[r²SCAN] monoclinic tin silicide (Sn₂Si) [P2₁/c]: unit cell volume = 2186 Å³, number of formula units Z = 24
[PET-MAD-S 1.6 (machine-learned potential)] rhombohedral Mg₃Zr₂ intermetallic [R3̄m]: unit cell volume (hexagonal axes, Z = 3) = 350.0 Å³
[r²SCAN+rVV10] orthorhombic BPF₆ [Pmmn]: unit cell volume = 220.5 Å³, number of formula units Z = 2
[r²SCAN] trigonal CeLaSiI [P3m1]: unit cell volume = 132.5 Å³, number of formula units Z = 1
[PET-OMAD-S (machine-learned potential)] trigonal CaMg₂Bi₂ intermetallic [P3̄m1]: unit cell volume (5 atoms) = 147.2 Å³
[HSE] tetragonal Ni₇Pd₉ intermetallic [I4/mmm] (remark: doubtful): unit cell volume (32 atoms) = 444.4 Å³
[GGA-PBEsol] rhombohedral AlGa₆AsSb₆ [R3m]: unit cell volume (hexagonal axes, Z = 3) = 1169 Å³
[HSE] monoclinic calcium tin lead telluride (Ca₃Sn₂PbTe₆) [C2/m]: unit cell volume = 787.4 Å³, number of atoms in the cell = 24
[r²SCAN+rVV10] monoclinic cesium thallium telluride (Cs₃Tl₂Te₄) [C2/c]: unit cell volume = 1707 Å³, number of atoms in the cell = 36
[PET-OMAD-S (machine-learned potential)] monoclinic calcium zinc germanide (CaZn₃Ge₂) [C2/m]: unit cell volume = 437.7 Å³, number of atoms in the cell = 24
[PET-OMat-S (machine-learned potential)] In4GaTe3Se2 [R-3m]: unit cell volume (hexagonal axes) = 844.4 Å³, number of formula units Z = 3, volume per atom = 28.15 Å³
[r²SCAN+U] Cu3TcO4 [P-43m]: unit cell volume (8 atoms) = 98.32 Å³, volume per atom = 12.29 Å³
[PET-MAD-S 1.6 (machine-learned potential)] In4AlGaAs2Sb4 [Cm]: unit cell volume (24 atoms) = 733.0 Å³, volume per atom = 30.54 Å³
[r²SCAN] hexagonal SrLi₂Al₃ intermetallic [P6/mmm]: unit cell volume = 122.8 Å³, number of atoms in the cell = 6, volume per atom = 20.47 Å³
[r²SCAN] hexagonal LaPtPdIn intermetallic [P6₃mc]: unit cell volume (8 atoms) = 176.2 Å³
[vdW-DF-C09] ilmenite-type SnCaO₃: unit cell volume (hexagonal axes) = 408.2 Å³, number of atoms in the cell = 30
[HSE06+D3] orthorhombic Cl [Cmce]: unit cell volume (8 atoms) = 252.2 Å³
[r²SCAN] monoclinic AlIn₃N₂Sb₂ [Pm]: unit cell volume = 163.7 Å³, number of atoms in the cell = 8
[GGA-PBEsol] Pb2SbI [P3m1]: unit cell volume = 158.0 Å³, number of formula units Z = 1
[r²SCAN] hexagonal SrPd₅ intermetallic [P6/mmm]: unit cell volume = 111.3 Å³, number of atoms in the cell = 6
[r²SCAN+SOC] tetragonal hafnium niobium silicide (HfNb₂Si₂) [P4/mbm]: unit cell volume = 163.9 Å³, number of formula units Z = 2
[r²SCAN] HfCuSi [I4/mmm]: unit cell volume = 181.4 Å³, number of atoms in the cell = 12
[rev-vdW-DF2] tetragonal Mg₄ZnGa intermetallic [P4/mmm]: unit cell volume (6 atoms) = 119.1 Å³
[PET-OMat-S (machine-learned potential)] ZnHg2SSe2 [P3m1]: unit cell volume (6 atoms) = 131.1 Å³
[GGA-PBEsol] monoclinic In₆P₄SbAs [Cm]: unit cell volume = 654.4 Å³, number of atoms in the cell = 24, volume per atom = 27.27 Å³
[r²SCAN] Ca2RuPt3Si4 [P-4m2]: unit cell volume (Z = 1) = 170.9 Å³
[AM05] Ta3Ni [Pm-3n]: unit cell volume = 127.3 Å³, number of atoms in the cell = 8
[r²SCAN+rVV10] orthorhombic BaAgCmSe₃ [Cmcm]: unit cell volume (24 atoms) = 655.9 Å³
[r²SCAN+D4] triclinic platinum aluminum bromide (Pt₂AlBr₇) [P1̄]: unit cell volume (Z = 2) = 619.0 Å³
[r²SCAN+D3(BJ)-ATM] monoclinic tantalum selenide (Ta₂Se₅) [C2/c]: unit cell volume = 675.8 Å³, number of atoms in the cell = 28, volume per atom = 24.13 Å³
[HSE] orthorhombic SrCu₂GaSn intermetallic [Imm2]: unit cell volume = 209.8 Å³, number of formula units Z = 2
[r²SCAN] tetragonal V₂W₂Ru intermetallic [I4/mmm]: unit cell volume = 143.5 Å³, number of formula units Z = 2